First-principles data

ZrFeKS3 (Cmcm, No. 63) by DFT-r2SCAN → Fe 3d partial density of states at the Fermi level per eV per Fe atom 1.06, Zr 4d partial density of states at the Fermi level per eV per Zr atom 0.19, S 3p partial density of states at the Fermi level per eV per S atom 0.048
Pt2MgLa (R-3m, No. 166) by DFT-r2SCAN → La 5d partial density of states at the Fermi level per eV per La atom 0.49, La 4f partial density of states at the Fermi level per eV per La atom 0.050, Pt 5d partial density of states at the Fermi level per eV per Pt atom 0.097
Mo3W4V2 (P-3m1, No. 164) by DFT-r2SCAN → V 3d partial density of states at the Fermi level per eV per V atom 0.54, W 5d partial density of states at the Fermi level per eV per W atom 0.29, Mo 4d partial density of states at the Fermi level per eV per Mo atom 0.32
Zr2HfB6 (P6/mmm, No. 191) by DFT-r2SCAN → Hf 5d partial density of states at the Fermi level per eV per Hf atom 0.17, Zr 4d partial density of states at the Fermi level per eV per Zr atom 0.19, B 2p partial density of states at the Fermi level per eV per B atom 0.032